Formula  Symmetry  Functional  Result
ZrTi2VGe4  #47  RPBE  unit cell volume (8 atoms) 136.0 Å³; volume per atom 17.00 Å³
HfZrO4  Pc  r2SCAN  conventional cell volume 140.0 Å³; number of atoms in the cell 12
CaO3  Aea2  r2SCAN  volume of the unit cell (Z = 4) 192.8 Å³
NbCoGa  P63/mmc  r2SCAN  volume of the conventional unit cell (Z = 2) 85.20 Å³
Ba3Sb2B2Se8  #12  r2SCAN+rVV10  cell volume (30 atoms) 869.7 Å³
Cu7Ag  #123  r2SCAN  unit-cell volume (8 atoms) 97.52 Å³
La5ScAs6  #12  PET-OMAD-S (machine-learned potential)  unit cell volume (Z = 2) 658.9 Å³; volume per atom 27.45 Å³
Fe5IrSi2  #115  r2SCAN  cell volume V (Z = 1) 93.20 Å³; volume per atom 11.65 Å³
HfZrRh4Zn2  #123  r2SCAN  volume of the conventional unit cell 121.7 Å³; number of atoms in the cell 8
Ag12Sn3Sb  #25  r2SCAN  cell volume 303.5 Å³; number of formula units Z 1; volume per atom 18.97 Å³
Pb3Te4  R-3m  LDA  unit cell volume (hexagonal axes) 672.1 Å³; number of formula units Z 3
BaAu2Sn2  #129  r2SCAN  conventional cell volume (10 atoms) 263.5 Å³
Ba3Ge4Te  I4/mcm  r2SCAN  unit cell volume (32 atoms) 1083 Å³
Lu15AlTi8O40  P1  r2SCANh  volume of the unit cell 875.5 Å³; number of atoms in the cell 64
CuGeAl2Te5  #156  LDA  cell volume V 216.8 Å³; number of atoms in the cell 9
ReOsB3  #186  r2SCAN  cell volume (Z = 2) 95.90 Å³
Cd2AsCl  R3m  optB88-vdW  cell volume (hexagonal axes, Z = 3) 348.5 Å³
ZrCrRh2  Pmmm  PBEsol  unit cell volume 60.64 Å³; number of formula units Z 1; volume per atom 15.16 Å³
Ba2ZrTiO6  #225  r2SCAN  unit cell volume 550.5 Å³; number of formula units Z 4
MgFeO3  #148  PBE  conventional cell volume (hexagonal axes) 291.4 Å³; number of atoms in the cell 30
Ca2MgPt2  Immm  r2SCAN  unit cell volume 219.8 Å³; number of atoms in the cell 10; volume per atom 21.98 Å³
Zr2GaBi  Amm2  PBEsol  volume of the unit cell 171.6 Å³; number of atoms in the cell 8; volume per atom 21.46 Å³
MnCoSi  #62  MACE-MPA-0 (machine-learned potential)  volume of the conventional unit cell (12 atoms) 143.5 Å³
Ca4Au2Ge  #166  r2SCAN  unit-cell volume (hexagonal axes, 21 atoms) 559.0 Å³